First-principles data

formula; space group; functional; E_form [eV atom⁻¹]
GaSn2Br5; P2_1/c; r2SCAN+rVV10; -0.72
NbSeS2; P21/m; r2SCAN+rVV10; -0.89